DFT results

Ca5PdAg4 (P4/mmm, #123) by DFT (r2SCAN) => cell volume V (10 atoms) 243.0 Å³, volume per atom 24.30 Å³